Simulation summary

According to PBEsol, AgCuCs₆O₂ (P-6m2) (remark: doubtful) has a reciprocal of the direction-averaged inverse hole effective mass of 1.492 m_e.
According to PET-OMAD-S (machine-learned potential), AlGa₂N₃ (P3m1) (+2% equibiaxial strain in (0001), other strain components zero) has a strain energy per atom of 12.41 meV atom⁻¹ and a mean in-plane stress (negative in compression) of 8.583 GPa.
According to PBEsol, Al₂TaW (P4/mmm) has an average volume per atom of 15.7 Å³/atom.
According to r²SCAN+rVV10, NbCu₃Se₂S₂ (F-43m) has an average volume per atom of 21.1 Å³/atom.